With HSE06+D3, we obtain for Sn$_2$P$_2$S$_6$ [#148] a cell volume V (hexagonal axes) of 687.6 Å³ and a number of atoms in the cell of 30. With DFT-PBEsol, we obtain for MgPd$_3$ [#59] a cell volume V (8 atoms) of 119.8 Å³. Calculations on Gd$_2$Zn$_2$In [#127] with HSE12s yield a cell volume V (Z = 2) of 238.8 Å³. With DFT-r2SCAN, we obtain for Zr4PN2S [P-6m2] a cell volume V (Z = 1) of 120.5 Å³.